Computed values

Y6As2TeS3 in C2/m
functional: r²SCAN
shortest Y–S distance: 2.71 Å
shortest Y–As distance: 2.86 Å
shortest Y–Te distance: 3.04 Å

Ag2CdGeTe4 in I-4, at 300 K
functional: r2SCAN+rVV10
phononic part of the thermal conductivity: 0.84 W/mK
κL (isotopically pure): 0.84 W/mK
lattice thermal conductivity at a grain size of 100 nm: 0.60 W/mK
lattice contribution to the thermal diffusivity: 0.66 mm²/s
isochoric heat capacity per unit volume: 1.27 MJ/(m³ K)
heat-capacity-weighted anharmonic phonon linewidth as a percentage of frequency: 5.4

Mg2Al2S3Te2 in P-3m1
functional: r2SCAN+D3(BJ)
lowest zone-center optical phonon frequency (negative if imaginary): 32.25 cm-1

MgFeTi4O10 in Amm2
functional: r2SCAN+U
mean Bader atomic volume of magnesium: 4.7 Å3
mean Bader atomic volume of iron: 10.1 Å3
mean Bader atomic volume of titanium: 7.0 Å3
mean Bader atomic volume of oxygen: 14.1 Å3

CuSbS3 in R-3
functional: r2SCAN + spin-orbit coupling
remark: The undoped crystal's own electrons and holes change the coefficient by 10 μV/K or more up to 10¹⁸ per cm³ at 300 K, up to 10¹⁹ at 600 K and up to 10²⁰ at 900 K, and the second set's often at heavier doping and lower temperature too. Those values, of which some even have their sign reversed, hang on the gap, and on giving electrons and holes the same relaxation time. r2SCAN usually makes a gap too narrow. HSE06 gives these bands a gap of 0.86 eV
thermopower S (undoped, a direction, 300 K): -300 μV K⁻¹
thermopower S (undoped, a direction, 600 K): -113 μV K⁻¹
thermopower S (undoped, a direction, 900 K): -42 μV K⁻¹
intrinsic Seebeck coefficient along the c axis at 300 K: -508 μV K⁻¹
intrinsic Seebeck coefficient along the c axis at 600 K: -313 μV K⁻¹
intrinsic Seebeck coefficient along the c axis at 900 K: -248 μV K⁻¹

CuNiO2 in C2/m
functional: GGA-PBEsol
volume: 9.3 Å^3/atom

Pt3Ga2Ge in P21/m
functional: r²SCAN
DOS at the Fermi level: 0.25 per eV per atom

CaPd2Ga3 in P6/mmm
functional: r²SCAN
plasma energy: 4.27 eV
r.m.s. Fermi speed: 5.97 ×10⁵ m/s
ρ·λ: 17.9 ×10⁻¹⁶ Ω m²
minimum plasma frequency: 3.66 eV
maximum plasma energy ħω_p: 5.29 eV
ρ0λ along the best axis: 13.0 ×10⁻¹⁶ Ω m²

CaTi4Ir5 in P4/mmm
functional: r²SCAN
R at λ = 450 nm: 52 %
R at λ = 550 nm: 51 %
R at λ = 633 nm: 52 %
R at λ = 650 nm: 51 %

Zr2PtGa8 in P4/mmm
functional: r²SCAN
hyperbolic window width: 0.00 eV
average interband ε₂ between 800 and 2500 nm: 49

Y2CoGa3 in Cm
functional: r²SCAN
elastic constant C11: 143 GPa
elastic constant C12: 56.0 GPa
elastic constant C13: 31.5 GPa
elastic constant C22: 160 GPa
elastic constant C23: 54.1 GPa
elastic constant C33: 143 GPa

Si2BP in I-42d
functional: r²SCAN
εs: 11.8